DFT results

Q: What does GGA-PBEsol give for MnP-type IrSi in Pnma?
A: The shear modulus (Hill average) is 95.38 GPa, the Young's modulus (Hill average) is 252.2 GPa, the Poisson's ratio (Hill average) is 0.322, the longitudinal speed of sound in a polycrystal is 5.281 km/s, the transverse speed of sound in a polycrystal is 2.706 km/s and the elastic Debye temperature is 374.1 K.

Task: estimate the r²SCAN result for monoclinic Zr3C2O in No. 12.
Answer: phonon energy below which half of the resistivity at 77 K lies 22 meV

Task: estimate the r²SCAN result for trigonal CrAlGe in No. 153.
Answer: net moment 0.00 μB/atom
Measurements on CrAlGe (TiSi2 type, orthorhombic, Fddd) find a saturation moment per atom of 0.138 μB (5 K, Arrott plot).

Q: What does B3LYP give for GaN?
A: The elastic constant C33 is 387 GPa, the elastic constant C44 is 101 GPa and the elastic constant C66 is 118 GPa.
In experiments on it, the C33 is 379 GPa (wurtzite), the C44 is 101 GPa (wurtzite) and the C66 is 123 GPa.

Task: estimate the r²SCAN result for the (11-20) surface plane of rhombohedral KPF6 in No. 148 (d_slab = 7.3 Å).
Answer: surface ionization energy 9.71 eV

Task: estimate the r²SCAN result for tetragonal Cs3TcH8 in No. 121.
Answer: shear modulus 8.8 GPa, Young's modulus 23.3 GPa, Poisson ratio 0.32, density 4.10 g/cm³, hydrostatic bulk modulus 21.7 GPa and universal anisotropy index 1.2

Task: estimate the r²SCAN result for Sc2Pt on InGaP2(001).
Answer: interface energy -0.77 J/m²

Task: estimate the r²SCAN result for monoclinic CaAg2Sn2 in No. 12.
Answer: resistivity times mean free path along worst axis 19.2 ×10⁻¹⁶ Ω m²

Task: estimate the r²SCAN result for tetragonal YbPdAuSi2 in No. 119.
Answer: permittivity at 633 nm (ε1) -4.4 and permittivity at 633 nm (ε2) 10

Task: estimate the r²SCAN result for monoclinic Rb2CeUN4 in No. 10.
Answer: shear modulus 38.5 GPa, Young's modulus 101 GPa, Poisson ratio 0.31, density 6.80 g/cm³, hydrostatic bulk modulus 84.0 GPa and universal anisotropy index 1.9

Q: What does r²SCAN give for Lu2ZnS4 in P63mc?
A: The density is 5.74 g/cm³, the energy above competing phases is 22 meV/atom and the cohesive energy is 5.05 eV/atom.

Task: estimate the r2SCAN+U result for orthorhombic Na2CoTiF8 in No. 65.
Answer: energy above hull 61 meV/atom and density 3.21 g/cm³

Task: estimate the r2SCAN+rVV10 result for triclinic C10H19N2O5P in No. 2.
Answer: field gradient Vzz (P) -3.19 ×10²¹ V/m² and field gradient's asymmetry (P) 0.62

Q: What does r2SCAN + spin-orbit coupling give for conduction-band electrons in monoclinic NaBaScSi2O7 in No. 11?
A: The Seebeck coefficient at 600 K (doping 1e+18 per cm³) is -531 μV/K, the Seebeck coefficient at 600 K (doping 1e+19 per cm³) is -336 μV/K, the Seebeck coefficient at 600 K (doping 1e+20 per cm³) is -167 μV/K and the Seebeck coefficient at 600 K (doping 1e+21 per cm³) is -89 μV/K.

Task: estimate the r2SCAN+rVV10 result for monoclinic RbIrHCl6 in No. 6.
Answer: calculated band gap 0.35 eV

Q: What does r²SCAN give for monoclinic Sr2ZnAl in No. 11?
A: The net moment is 0.10 μB/atom.